{"compound": "sapphire (alumina)", "system": "Cl dopant on an O site complexed with a C dopant on an Al site (Cl_O–C_Al)", "method": "PBE0", "remark": "C_Al–Cl_O(-4) can rearrange into a lower defect; C_Al–Cl_O(-4) has rearranged away from the named sites; C_Al–Cl_O(-4) may not be converged; C_Al–Cl_O can rearrange into a lower defect; the host may rearrange around C_Al(-3); the host may rearrange around Cl_O(-1)", "pairing energy (C_Al[3−] + Cl_O[−] → (C_Al–Cl_O)[4−], > 0 is attractive) [eV]": 5.78}
{"compound": "NiSbBO5", "space_group": "C2/c", "method": "HSE06", "maximum magnitude of the atomic-sphere moment μ(Ni) [μ_B]": 1.70}